Computed values

compound & symmetry & theory & result \\
\hline
TaRb3O4 & Pnma & DFT (r2SCAN) & average phonon frequency of the Rb atoms 82 1/cm; average phonon frequency of the Ta atoms 178 1/cm; average phonon frequency of the O atoms 379 1/cm \\
BaB4Se7 & Pmn21 & DFT (r2SCAN) & average phonon frequency of the Ba atoms 74 1/cm; average phonon frequency of the B atoms 543 1/cm; average phonon frequency of the Se atoms 172 1/cm \\
BaGe6N8 & Imm2 & DFT (r2SCAN) & average phonon frequency of the Ba atoms 76 1/cm; average phonon frequency of the Ge atoms 277 1/cm; average phonon frequency of the N atoms 575 1/cm \\
K2Sm2IrO7 & R-3c & DFT (r2SCAN) & average phonon frequency of the K atoms 150 1/cm; average phonon frequency of the Sm atoms 131 1/cm; average phonon frequency of the Ir atoms 196 1/cm; average phonon frequency of the O atoms 402 1/cm \\